First-principles data

cubic K<sub>3</sub>Ta<sub>4</sub>O<sub>12</sub> in Im-3m
functional: DFT (r2SCAN)
density: 6.83 g/cm³
energy above competing phases: 76 meV/atom
cohesive energy: 6.42 eV/atom
states at Fermi level: 0.30 per eV per atom

V2O in P42/mnm
functional: DFT (r2SCAN)
density: 5.82 g/cm³
cohesive energy: 5.43 eV/atom
states at Fermi level: 0.27 per eV per atom

orthorhombic Pt<sub>5</sub>ZnGa<sub>2</sub> in Cmmm
functional: DFT (r2SCAN)
density: 16.68 g/cm³
energy above competing phases: 2 meV/atom
cohesive energy: 5.03 eV/atom
states at Fermi level: 0.14 per eV per atom

Sr4SnN4 in C2/c
functional: DFT (r2SCAN)
density: 4.95 g/cm³
energy above competing phases: 90 meV/atom
cohesive energy: 3.92 eV/atom

M-type GdTaO<sub>4</sub>
functional: DFT (r2SCAN)
density: 8.81 g/cm³
energy above competing phases: -58 meV/atom
cohesive energy: 7.40 eV/atom

trigonal KBiS in P-3m1
functional: optB86b-vdW
density: 4.23 g/cm³
energy above competing phases: 164 meV/atom
states at Fermi level: 0.01 per eV per atom

Zr2SnO6 in P21/c
functional: r2SCAN+rVV10
density: 6.24 g/cm³
energy above competing phases: 57 meV/atom
cohesive energy: 6.74 eV/atom

non-crystalline Co<sub>72</sub>B<sub>18</sub>Si<sub>10</sub>
functional: DFT (r2SCAN)
remark: a learned potential made the glass
density: 7.912 g/cm³
mean coordination: 11.99
mean bond length: 2.405 Å
formation energy: -0.037 eV/atom